Crystal, Space group, Theory, Result
BaCa2Sn, Cmcm, PBEsol, volume of the conventional unit cell (16 atoms) 610.9 Å³; volume per atom 38.18 Å³
Ba2SnTiO6, P4/mmm, PBE, volume of the conventional unit cell (Z = 1) 140.0 Å³
HfMn2As2, I4/mmm, HSE06, volume of the conventional unit cell (10 atoms) 145.1 Å³
SiTe, Cmc21, LDA, volume of the conventional unit cell (8 atoms) 211.0 Å³